## Sc6Si2AsSe3 in C2/m
r²SCAN results
Vzz(Si): -0.33 ×10²¹ V/m²
asymmetry parameter of the electric field gradient at Si: 0.50
Vzz(As): 0.31 ×10²¹ V/m²
asymmetry parameter of the electric field gradient at As: 0.15
size of the As NMR quadrupolar coupling CQ: 2.37 MHz
highest-frequency As NQR line: 1.19 MHz

## CsSc₃Se₂O₆F₆ in P-3m1, #164
r²SCAN results
Vzz(O): 13.6 ×10²¹ V/m²
asymmetry parameter of the electric field gradient at O: 0.00
size of the O NMR quadrupolar coupling CQ: 8.39 MHz
highest-frequency O NQR line: 2.52 MHz
Vzz(F): 5.49 ×10²¹ V/m²
asymmetry parameter of the electric field gradient at F: 0.10

## lanthanum palladium aluminum germanide La₂Pd₃Al₄Ge in P-4m2, #115
r²SCAN results
Vzz(La): 6.84 ×10²¹ V/m²
asymmetry parameter of the electric field gradient at La: 0.94
size of the La NMR quadrupolar coupling CQ: 34.1 MHz
highest-frequency La NQR line: 6.61 MHz
Vzz(Ge): -11.1 ×10²¹ V/m²
asymmetry parameter of the electric field gradient at Ge: 0.00

## Hf-Rh-Al compound HfRh₄Al₃ in R-3m, #166
r²SCAN results
Vzz(Hf): -2.03 ×10²¹ V/m²
asymmetry parameter of the electric field gradient at Hf: 0.00
size of the Hf NMR quadrupolar coupling CQ: 166 MHz
highest-frequency Hf NQR line: 35.5 MHz

## ZnCs₂PH in P2₁/m, #11
r2SCAN+rVV10 results
Vzz(Zn): 15.9 ×10²¹ V/m²
asymmetry parameter of the electric field gradient at Zn: 0.29
size of the Zn NMR quadrupolar coupling CQ: 46.8 MHz
highest-frequency Zn NQR line: 13.8 MHz
Vzz(P): 2.37 ×10²¹ V/m²
asymmetry parameter of the electric field gradient at P: 0.25

## titanium niobium aluminum carbide Ti₂NbAlC in P4/mmm, #123
r²SCAN results
Vzz(Ti): -12.4 ×10²¹ V/m²
asymmetry parameter of the electric field gradient at Ti: 0.39
size of the Ti NMR quadrupolar coupling CQ: 74.1 MHz
highest-frequency Ti NQR line: 15.6 MHz
Vzz(Nb): -21.9 ×10²¹ V/m²
asymmetry parameter of the electric field gradient at Nb: 0.00

## La₂O₂CN₂ in P6₃/mmc, #194
r²SCAN results
Vzz(O): -0.43 ×10²¹ V/m²
asymmetry parameter of the electric field gradient at O: 0.00
size of the O NMR quadrupolar coupling CQ: 0.269 MHz
highest-frequency O NQR line: 0.081 MHz
Vzz(N): 1.33 ×10²¹ V/m²
asymmetry parameter of the electric field gradient at N: 0.00

## Gd-U-Ir compound GdUIr₂ in P2₁/m, #11
r²SCAN results
Vzz(Gd): -1.84 ×10²¹ V/m²
asymmetry parameter of the electric field gradient at Gd: 0.24
size of the Gd NMR quadrupolar coupling CQ: 56.6 MHz
highest-frequency Gd NQR line: 28.6 MHz

## silver zinc tin telluride Ag₂ZnSnTe₄ in I-42m, #121
r2SCAN+rVV10 results
Vzz(Sn): 1.87 ×10²¹ V/m²
asymmetry parameter of the electric field gradient at Sn: 0.00
Vzz(Te): 42.8 ×10²¹ V/m²
asymmetry parameter of the electric field gradient at Te: 0.54

## Mg-Ag-Zn compound Mg₂Ag₈Zn in Imm2, #44
r²SCAN results
Vzz(Mg): -1.28 ×10²¹ V/m²
asymmetry parameter of the electric field gradient at Mg: 0.79
size of the Mg NMR quadrupolar coupling CQ: 6.14 MHz
highest-frequency Mg NQR line: 1.68 MHz
Vzz(Zn): -1.89 ×10²¹ V/m²
asymmetry parameter of the electric field gradient at Zn: 0.82

## sodium silver oxide Na₅AgO₄ in C2/m, #12
r²SCAN results
Vzz(Ag): 3.66 ×10²¹ V/m²
asymmetry parameter of the electric field gradient at Ag: 0.13
Vzz(O): 13.7 ×10²¹ V/m²
asymmetry parameter of the electric field gradient at O: 0.30
size of the O NMR quadrupolar coupling CQ: 8.49 MHz
highest-frequency O NQR line: 2.50 MHz

## Ti₄C₂SbS in P-6m2, #187
r²SCAN results
Vzz(C): 0.27 ×10²¹ V/m²
asymmetry parameter of the electric field gradient at C: 0.00
Vzz(Sb): -25.3 ×10²¹ V/m²
asymmetry parameter of the electric field gradient at Sb: 0.00
size of the Sb NMR quadrupolar coupling CQ: 332 MHz
highest-frequency Sb NQR line: 99.5 MHz

## C20H22F6S2Sb in P-1
r2SCAN+rVV10 results
Vzz(Sb): 0.95 ×10²¹ V/m²
asymmetry parameter of the electric field gradient at Sb: 0.86
size of the Sb NMR quadrupolar coupling CQ: 12.5 MHz
highest-frequency Sb NQR line: 3.39 MHz
Vzz(S): 17.1 ×10²¹ V/m²
asymmetry parameter of the electric field gradient at S: 0.61

## V-Rh-Pt compound V₂Rh₅Pt₅ in C2/m, #12
r²SCAN results
Vzz(V): 0.91 ×10²¹ V/m²
asymmetry parameter of the electric field gradient at V: 0.19
size of the V NMR quadrupolar coupling CQ: 1.15 MHz
highest-frequency V NQR line: 0.246 MHz

## CoCm2(SO4)2(TeO3)2 in P-1
r2SCAN+U results
Vzz(Co): 10.2 ×10²¹ V/m²
asymmetry parameter of the electric field gradient at Co: 0.45
size of the Co NMR quadrupolar coupling CQ: 104 MHz
highest-frequency Co NQR line: 21.8 MHz
Vzz(Te): -48.4 ×10²¹ V/m²
asymmetry parameter of the electric field gradient at Te: 0.14

## NiIr2 in I4/mmm
r²SCAN results
Vzz(Ni): 3.19 ×10²¹ V/m²
asymmetry parameter of the electric field gradient at Ni: 0.00
size of the Ni NMR quadrupolar coupling CQ: 12.5 MHz
highest-frequency Ni NQR line: 6.25 MHz